Computed values

Formula & Space group & Functional & Calculated E_gap [eV] \\
\hline
Ca2AlAsO6 & Fm-3m & HSE06 hybrid DFT & 4.08 \\